Computed values

Q: What does r2SCAN+U shifted to the HSE06 gap give for triclinic Na2Ni(SeO4)2·2H2O (P-1)?
A: The n(0) is 1.68, the electronic part of the relative permittivity (εel) is 2.82, the real refractive index (589 nm) is 1.70, the static electronic birefringence is 0.022, the birefringence Δn at 589 nm is 0.021 and the Abbe value is 51.

Task: estimate the r2SCAN+rVV10 result for the 121Sb Mössbauer effect in monoclinic Ca3AuSb (P21/m).
Answer: antimony isomer shift referenced to InSb 1.16 mm/s, eQV_zz(Sb) 3.89 mm/s, zz component of the Sb electric-field-gradient tensor in its principal axis system -8.88 ×10²¹ V/m² and EFG asymmetry parameter η at the Sb site 0.76

Task: estimate the r2SCAN with HSE06 band edges result for S on Se's site in BiRhSe (P213) (in the growth that favours it most).
Answer: formation energy with the Fermi level at midgap 0.11 eV

Q: What does r2SCAN+rVV10 give for orthorhombic SnICl (Pnma)?
A: The gravimetric heat capacity at constant volume (298 K) is 0.260 J/g·K.

Task: estimate the HSE result for monoclinic Na2HgSiSSe3 (Cm) (lattice fixed to that of Ag2HgSiSSe3).
Answer: strong-absorption onset (α = 10 μm⁻¹) 2.948 eV, R(589 nm) 18.18 %, real refractive index (589 nm) 2.487, optical extinction coefficient at a wavelength of 589 nm 0.001, real refractive index (193 nm) 2.312 and optical extinction coefficient at a wavelength of 193 nm 1.036

Q: What does HSE give for tetragonal Ca2CoPtN (P4/mmm)?
A: The calculated band gap is 0.0 eV.

Task: estimate the r2SCAN+rVV10 shifted to the HSE06 gap result for Rb2AgTaS4 (Fddd).
Answer: photon energy at which the direct absorption coefficient reaches 1 μm⁻¹ 3.56 eV, calculated absorption onset relative to the band gap 0.06 eV, photon energy at which the direct absorption coefficient reaches 10 μm⁻¹ 3.77 eV, absorption coefficient at 589 nm from direct transitions 0.00 per μm and ideal solar cell efficiency for a 0.5 μm thick absorber with direct absorption only 1.1 %

Q: What does r2SCAN+rVV10 give for the orthorhombic BaAu2SnS4(010) surface (C2221) (Ba termination above 2 S)?
A: The outward shift δz of outer Ba atoms with respect to mid-slab is -0.59 Å.

Task: estimate the r²SCAN result for monoclinic Ag2Bi2PdO6 (C2/m).
Answer: E_above_hull 140 meV atom⁻¹, atomisation energy per atom 3.51 eV per atom, crystallographic density Dx 7.25 g/cm³ and formation energy per atom including spin-orbit coupling -0.568 eV per atom

Task: estimate the r²SCAN result for the (107) surface of MoSi2-type Hf2Cu (I4/mmm).
Answer: work function Φ 3.9 eV

Q: What does GGA-PBEsol give for hexagonal Hf2ZnC (P63/mmc)?
A: The wavenumber of the lowest-lying optical phonon at the Brillouin zone centre (negative if imaginary) is 32.97 cm-1, the basal-plane resistivity due to electron-phonon scattering at room temperature is 32.02 uOhm cm, the phonon contribution to the c-axis resistivity at room temperature is 131.0 uOhm cm, the electron-phonon coupling constant λ is 0.657 and the conduction-electron mean free path at room temperature is 3.688 nm.

Q: What does HSE give for an Al_Zr-C_O pair in baddeleyite (zirconia) (remark: the host may rearrange around Al_Zr–C_O(+5); Al_Zr–C_O(+5) may not be converged; the host may rearrange around Al_Zr(+1); C_O(+6) may not be converged)?
A: The binding energy of the complex for Fermi level at the host's own trapped hole's level (energy released on pairing) is 1.65 eV.

Task: estimate the GGA-PBEsol result for orthorhombic Ba3SrZn8Al2Sn6 (Fmm2).
Answer: mixing enthalpy with respect to P-4m2 Ba2Zn4AlSn3 and P-4m2 Sr2Zn4AlSn3 1.826 meV atom⁻¹

Q: What does DFT-LDA give for tetragonal Au2BrI (P-421m) (under 1 GPa)?
A: The calculated Eg^dir is 1.040 eV.

Task: estimate the r²SCAN result for tetragonal HfZrIr2As2 (P-4m2).
Answer: volume per atom 19 Å3/atom

Task: estimate the r²SCAN result for tetragonal GdPtSi (I41md).
Answer: elastic stiffness C11 177 GPa, elastic stiffness C12 82.3 GPa, elastic stiffness C13 109 GPa, elastic stiffness C33 223 GPa, elastic stiffness C44 41.0 GPa and elastic stiffness C66 47.6 GPa